With GFN1-xTB (tight binding), we obtain for Nb4SeS (Imma) (remark: doubtful: it relaxed to a cell whose proportions differ from the given one's by over 8%) a cell volume per atom of 17 Å^3/atom. Calculations on Li on the Zn site in Rb2ZnH4 (#62) with r2SCAN with HSE06 band edges yield a (+1/−1) thermodynamic transition level above the valence band edge of 2.71 eV and a (+1/−1) thermodynamic transition level below the conduction band edge of 2.48 eV. Calculations on IrCu2Al (#216) with vdW-DF3-opt1 yield a lowest zone-centre optic mode frequency (negative when imaginary) of 143.0 cm⁻¹. Calculations on ScPd2Ga (#194) with r2SCAN yield an incompressibility of 134 GPa. Calculations on Ba3ZrTi2O9 (#164) with PBEsol yield an orientationally averaged electronic relative permittivity εr,∞ of 6.014, a mean long-wavelength refractive index of 2.452 and a linear birefringence (e-ray index minus o-ray index) of -0.006. Calculations on Y2LuRu2In (#139) with r2SCAN yield an E_f of -0.5 eV per atom. With r2SCAN, we obtain for CuGaCl4 (#82) (remark: without LO-TO splitting) a highest phonon wavenumber at q = 0 (without LO–TO splitting) of 358 cm⁻¹. With SevenNet-0 (machine-learned potential), we obtain for YZrSb (#129) an elastic modulus C44 of 30.04 GPa and a polycrystalline Poisson's ratio ν (Hill average) of 0.361. With PET-OMAD-S (machine-learned potential), we obtain for Ba2PtZn (#38) a cell volume per atom of 31 Å^3/atom. Calculations on Ba5In2O2 (C2/m) with r2SCAN+rVV10 yield a D_calc of 5.13 g/cm³. With r2SCAN, we obtain for copper(II) aluminate spinel (-1% [001] uniaxial strain) (remark: doubtful: the cells may differ in a second way, such as a distortion that only some of them made, so their differences needn't come from the stated change) a D_calc of 4.541 g/cm³, a smallest first-neighbour distance of aluminum of 1.907 angstrom, a longest Al–X distance (X = first-shell neighbor) of 1.931 angstrom and a mean transverse strain ε_trans of 0.997 %. As measured, unstrained CuAl2O4 (spinel, Fd-3m) has a density of 4.55 g/cm³ (X-ray density). With r2SCAN, we obtain for UVP (#62) a U 6d contribution to N(EF) in states per eV per U atom of 0.25, a U 5f contribution to N(EF) in states per eV per U atom of 1.37, a V 3d contribution to N(EF) in states per eV per V atom of 0.80 and a P 3p contribution to N(EF) in states per eV per P atom of 0.052. Calculations on C8H18N2NiS2 (#7) with r2SCAN+rVV10 yield a ΔE(VB1–VB2) of 0.00 eV. With r2SCAN, we obtain for Ta4W3 (P6/mmm) an incompressibility of 240 GPa. With r2SCAN, we obtain for CaNiRuB2 (#119) a hyperbolic bandwidth of 0.00 eV, a chroma in the L*a*b* color space of 8, a color coordinate L* of 72, a CIELAB red–green component of -1, a CIE b* of 8 and a lowest plasma energy ħω_p over all polarisations of 0.71 eV. With r2SCAN, we obtain for Mg4Pt7Ga6 (#229) a calculated VBM–CBM gap of 0.0 eV. With r2SCAN, we obtain for double perovskite Sr2DyNbO6 (300 K) a cutoff frequency for 50% of the phonon heat transport of 61 cm⁻¹ and a cutoff frequency for 90% of the phonon heat transport of 177 cm⁻¹. With LDA, we obtain for a neutral Ti-site vacancy in TiV2Ir (#131) (32-atom cell, μi = μi(pure element)) (remark: doubtful: it includes the strain energy of another functional's geometry) an energy of formation of 3.1 eV. With r2SCAN+rVV10 and r2SCAN, we obtain for In2Se2S (#109) a C11 of 49.4 GPa, a C12 of 10.1 GPa, a C13 of 7.8 GPa, a C33 of 33.0 GPa, a C44 of 11.8 GPa and a C66 of 0.7 GPa. Calculations on Tl3Cd2PaSe6 (#12) with r2SCAN+rVV10 yield an E_hull of 0.0 meV atom⁻¹, an atomization energy per atom of 3.61 eV per atom, a D_calc of 7.80 g/cm³ and a ΔEf with SOC of -0.853 eV per atom. Calculations on Mg3Ag3Au2 (#47) with r2SCAN yield an average Bader volume per Mg atom of 5.9 Å3, an average Bader volume per Ag atom of 22.1 Å3 and an average Bader volume per Au atom of 28.2 Å3. With r2SCAN, we obtain for BaCu3Si (P4/nmm) a density of states at the Fermi level of 0.43 per eV per atom. With r2SCAN, we obtain for the (210) facet of Nb2Sn (#136) a surface energy γ of 1.5 J/m^2. With SCAN, we obtain for W2MoSe6 (#187) (+1.5% biaxial strain parallel to (0001)) a mh* (harmonic average over directions) of 0.895 mₑ.